First-principles data

Compound	Space group	System	Method	Remark	E_f [eV]
Ni6HfSb	#123	neutral Sb monovacancy, 32-atom host supercell, chemical potentials taken from the elemental phases	AM05	doubtful: it includes the strain energy of another functional's geometry	3.0
alpha-bismuth(III) oxide	#14	neutral O monovacancy, lattice site 4e, (x, y, z) = (0.23, 0.53, 0.99), at the O-rich chemical potential	r²SCAN	-	3.4
Ba5SbP2	#69	neutral Ba monovacancy (4-fold site), 32-atom host supercell, chemical potentials taken from the elemental phases	SevenNet-0 (machine-learned potential)	-	1.0
Al2NiRu2	#107	neutral Al monovacancy (8-fold site), 25-atom host supercell, chemical potentials taken from the elemental phases	LDA	doubtful: it includes the strain energy of another functional's geometry	4.2
In6NPAs4	#6	neutral interstitial As, 24-atom host supercell, chemical potentials taken from the elemental phases	MS1	doubtful: it includes the strain energy of another functional's geometry	1.3
PdCa2Ge3	#191	neutral Pd monovacancy, under palladium-rich conditions	r²SCAN	-	1.7
PtSn2S6	-	neutral Sn monovacancy in a sheet, 27-atom host supercell, chemical potentials taken from the elemental phases	r2SCAN+rVV10	doubtful: it includes the strain energy of another functional's geometry	5.2
SnZnCu2O4	#12	neutral Zn antisite on the Sn site, 32-atom host supercell, chemical potentials taken from the elemental phases	LDA	doubtful: it includes the strain energy of another functional's geometry	1.6
AlZr5Sb3	#193	neutral Zr antisite on the Al site, 36-atom host supercell, chemical potentials taken from the elemental phases	r²SCAN	-	2.6
Zr8C4O3	#12	neutral Zr monovacancy (next to 3 C and 2 O), 30-atom host supercell, chemical potentials taken from the elemental phases	PET-MAD-S 1.6 (machine-learned potential)	-	3.8
Bi3Ca9N2	#164	neutral N monovacancy, 28-atom host supercell, chemical potentials taken from the elemental phases	LDA	-	4.4
AlCu2Pt	#123	neutral Al antisite on the Pt site, 32-atom host supercell, chemical potentials taken from the elemental phases	r²SCAN	-	1.5